First-principles data

β-HfMo2O8 (C2/c, no. 15); r²SCAN; C46 23.0 GPa
CaCo4Sn2Ge4 (I-42m); r²SCAN; C11 244 GPa; C12 48.4 GPa; C13 79.0 GPa; C33 227 GPa; C44 80.9 GPa; C66 41.4 GPa
InLa4Sn3 (Pmm2, no. 25); r²SCAN; C11 94.3 GPa; C12 48.1 GPa; C13 25.8 GPa; C22 84.3 GPa; C23 35.0 GPa; C33 113 GPa
Tl2Fe2Cl7 (Cm); r2SCAN+U+rVV10; C11 15.7 GPa; C12 4.3 GPa; C13 10.2 GPa; C22 13.1 GPa; C23 9.0 GPa; C33 19.4 GPa
Rh4Zn (I4/m, no. 87); r²SCAN; C11 360 GPa; C12 175 GPa; C13 192 GPa; C33 341 GPa; C44 146 GPa; C66 135 GPa
P3Se2TeY6 (C2/m, no. 12); r²SCAN; C44 81.4 GPa; C55 48.2 GPa; C66 41.3 GPa; C15 19.6 GPa; C25 -9.6 GPa; C35 -7.4 GPa
CaMn4P2 (Cmmm, no. 65); r²SCAN; C11 147 GPa; C12 55.6 GPa; C13 19.9 GPa; C22 87.8 GPa; C23 39.8 GPa; C33 163 GPa
ZrFe4Si2 (Pnnm); r²SCAN; C11 202 GPa; C12 131 GPa; C13 118 GPa; C22 233 GPa; C23 61.2 GPa; C33 283 GPa
Fe2Ge2NSr2 (C2/m, no. 12); r²SCAN; C44 47.6 GPa; C55 31.7 GPa; C66 47.5 GPa; C15 -6.1 GPa; C25 7.0 GPa; C35 -22.4 GPa
CaNi4Si4Y (P4/mmm, no. 123); r²SCAN; C11 236 GPa; C12 58.9 GPa; C13 90.5 GPa; C33 209 GPa; C44 82.8 GPa; C66 53.8 GPa
matlockite (ClFPb); r²SCAN; C11 87.3 GPa; C12 44.4 GPa; C13 42.8 GPa; C33 63.2 GPa; C44 21.2 GPa; C66 30.0 GPa
Ca3Cu4Mg2 (C2/m, no. 12); r²SCAN; C44 26.8 GPa; C55 15.3 GPa; C66 21.2 GPa; C15 -0.4 GPa; C25 6.4 GPa; C35 -0.1 GPa
ordered Ag2Te0.5Se0.5 (Amm2, no. 38); r²SCAN; C11 60.3 GPa; C12 54.9 GPa; C13 47.4 GPa; C22 91.8 GPa; C23 53.2 GPa; C33 53.2 GPa
Bi2LaPd7 (I4/mmm, no. 139); r²SCAN; C11 126 GPa; C12 105 GPa; C13 95.5 GPa; C33 147 GPa; C44 40.3 GPa; C66 44.1 GPa
NZn6Zr6 (Fd-3m, no. 227); r²SCAN; C11 202 GPa; C12 81.9 GPa; C44 68.7 GPa
CuHf3O (Cmcm, no. 63); r²SCAN; C44 60.7 GPa; C55 88.2 GPa; C66 111 GPa